Within r²SCAN, Ba3MgPt2O9 (P-3m1) is found to have a plasma energy of 1.34 eV, an rms electron group velocity at E_F of 1.42 ×10⁵ m/s, a product of electrical resistivity ρ and carrier mean free path λ of 41.3 ×10⁻¹⁶ Ω m², a min. plasma freq. of 1.19 eV, a largest principal plasma frequency of 1.61 eV and a ρ_0λ along the best axis of 29.3 ×10⁻¹⁶ Ω m².
BaHfSe3 (C2/c) was studied in r2SCAN+rVV10, where its electron m* at 21° relative to [101] equals 0.13 mₑ, its m_e*[010] equals 0.19 mₑ and its electron m* at 15° relative to [10−1] equals 0.49 mₑ.
Within r2SCAN+rVV10, a-Hf10.7Zr10La7.3Ti6.6O65.5 (remark: a learned potential made the glass; this method failed its lab check; its conductivities tend to be low) is found to have a κ_AF(100 K) of 0.412 W/mK, a κ_AF(150 K) of 0.577 W/mK, a κ_AF(200 K) of 0.700 W/mK, a κ_AF(250 K) of 0.787 W/mK, a κ_AF(400 K) of 0.925 W/mK and a κ_AF(500 K) of 0.966 W/mK.
NaB3O5 (P21/c) was studied in optB88-vdW, where its cell parameter a equals 8.865 Å, its cell length b equals 11.137 Å, its lattice constant c equals 12.120 Å and its crystallographic angle β equals 89.86 deg.